Computed values

## AgAlSnTe$_4$ in I-4
DFT (LDA) results
Debye temperature from elastic wave velocities: 181.4 K

## Cs3K2RbS6 in Imm2
DFT (r2SCAN) results
Debye temperature from elastic wave velocities: 120.3 K

## V$_2$TaNb$_2$C$_5$ in C2/m
DFT (PBEsol) results
Debye temperature from elastic wave velocities: 752.0 K

## TaPt in P4/mmm
hybrid DFT (HSE06) results
Debye temperature from elastic wave velocities: 346.0 K

## SrCoS2O8 in C2/m
DFT (PBEsol) results
Debye temperature from elastic wave velocities: 377.8 K

## BaZn3 in P4/mmm
DFT (PBEsol) results
Debye temperature from elastic wave velocities: 136.9 K

## Ga5Sb2AsS3 in Pmm2
DFT (PBEsol) results
Debye temperature from elastic wave velocities: 242.7 K

## KTlO2 in P-3m1
DFT (PBEsol) results
Debye temperature from elastic wave velocities: 268.3 K

## BaCd$_2$ in P6/mmm
hybrid DFT (HSE06) results
remark: doubtful: it relaxed to a cell whose proportions differ from the given one's by over 8%
Debye temperature from elastic wave velocities: 120.7 K

## NaZn$_2$AlSe$_3$S in Cm
hybrid DFT (HSE06) results
Debye temperature from elastic wave velocities: 259.3 K

## Zn$_2$Hg$_4$TeSe$_5$ in Cm
SevenNet-0 (machine-learned potential) results
Debye temperature from elastic wave velocities: 141.3 K

## Ba5SrLa2In8 in I4/mmm
SevenNet-0 (machine-learned potential) results
Debye temperature from elastic wave velocities: 130.5 K

## Hg2NI in P63/mmc
DFT (PBEsol) results
Debye temperature from elastic wave velocities: 139.7 K

## ordered Hf$_{0.75}$Zr$_{0.25}$N in Pmmm
DFT (PBEsol) results
Debye temperature from elastic wave velocities: 541.1 K

## Ca$_2$CN$_2$H$_2$ in P-3m1
DFT (PBEsol) results
Debye temperature from elastic wave velocities: 428.0 K

## ZnBeSi$_2$As$_4$ in I-4
DFT (PBEsol) results
Debye temperature from elastic wave velocities: 410.1 K

## LuO2 in C2/m
DFT (r2SCAN) results
Debye temperature from elastic wave velocities: 411.9 K

## CaMgN$_{12}$ in F222
DFT (PBEsol) results
Debye temperature from elastic wave velocities: 410.3 K

## TaZnAl$_2$ in I4/mmm
BLYP results
Debye temperature from elastic wave velocities: 404.9 K

## Ca2V2O7 in C2/m
DFT (r2SCAN) results
Debye temperature from elastic wave velocities: 443.0 K

## ordered CaCuCrTe$_{0.5}$S$_{2.5}$ in Pm
DFT (r2SCAN) results
Debye temperature from elastic wave velocities: 335.8 K

## ordered CoSbTe$_{0.25}$Se$_{0.75}$ in R3
DFT (PBEsol) results
Debye temperature from elastic wave velocities: 393.0 K

## MgCu$_2$SiS$_4$ in I-42m
DFT (LDA) results
Debye temperature from elastic wave velocities: 368.3 K

## SiS$_2$ in C2/m
DFT (PBEsol) results
Debye temperature from elastic wave velocities: 517.8 K

## ZnTiGa2 in P4/mmm, on the lattice of MgTiGa2
WC results
Debye temperature from elastic wave velocities: 370.8 K

## InBPAs in Pmm2
PET-OMAD-S (machine-learned potential) results
Debye temperature from elastic wave velocities: 349.6 K

## ZrTaNb in P3m1
DFT (PBEsol) results
Debye temperature from elastic wave velocities: 235.2 K

## Y$_4$Pt$_4$Ga in C2/m
DFT (PBEsol) results
Debye temperature from elastic wave velocities: 199.2 K

## ZrPt$_2$Cu in I4/mmm
hybrid DFT (HSE06) results
Debye temperature from elastic wave velocities: 315.6 K

## In$_3$BSb$_4$ in Amm2
MACE-MPA-0 (machine-learned potential) results
Debye temperature from elastic wave velocities: 179.4 K

## LaTlSe$_2$ in R-3m
DFT (r2SCAN) results
Debye temperature from elastic wave velocities: 185.6 K

## KLiSnS$_2$ in C2/m
DFT (PBEsol) results
Debye temperature from elastic wave velocities: 167.0 K